Calculated properties

compound & functional & work of separation (WoS) [J/m^2] & minimum atom–atom distance between film and substrate [Å] & interfacial dipole [eV] \\
\hline
cubic Mg$_2$Si (111) on top of monoclinic MnPS$_3$ (001) & r2SCAN+rVV10 & 0.434 & 2.54 & -1.28 \\